Calculated properties

Al2 Te4 Zn1 (space group #82), Te(Zn) by r²SCAN+rVV10 with HSE06 band edges => unpaired electrons (charge +2) 0.00, unpaired electrons (charge +1) 1, unpaired electrons (charge 0) 0.00, unpaired electrons (charge -1) 1, unpaired electrons (charge -2) 0.00
Ga4TiO8 (space group C2/m), Ce on Ga's site, site 4i at 0.24 0 0.64 by r²SCAN with HSE06 band edges (remark: further charges may be stable) => unpaired electrons (charge +1) 0.00, unpaired electrons (charge 0) 1
F5 Ga1 Mg1 (space group #20), Va(F), crystallographic site 8c, frac. coords. [0.2, 0.1, 1.0] by r²SCAN with HSE06 band edges (remark: further charges may be stable) => unpaired electrons (charge +1) 0.00, unpaired electrons (charge 0) 1, unpaired electrons (charge -1) 0.00
alpha-quartz SiO2 (space group #154), Ga(Si) by r²SCAN with HSE06 band edges (remark: further charges may be stable) => unpaired electrons (charge 0) 1, unpaired electrons (charge -1) 0.00
In2 Se3 (space group #44), Se(In) by r²SCAN+rVV10 with HSE06 band edges => unpaired electrons (charge +1) 0.00, unpaired electrons (charge 0) 1, unpaired electrons (charge -1) 0.00
AuPS4 (space group P-1), Cl on S's site, site 2i at 0.33 0.97 0.83 by r²SCAN+rVV10 with HSE06 band edges => unpaired electrons (charge +1) 0.00, unpaired electrons (charge 0) 1, unpaired electrons (charge -1) 0.00
Au3 Bi4 La3 (space group #220), La(Au) by r²SCAN+rVV10 with HSE06 band edges => unpaired electrons (charge +2) 0.00, unpaired electrons (charge +1) 1
Ruddlesden–Popper Nd2Ti2O5S2, N(S) by r²SCAN with HSE06 band edges (remark: further charges may be stable) => unpaired electrons (charge 0) 1, unpaired electrons (charge -1) 0.00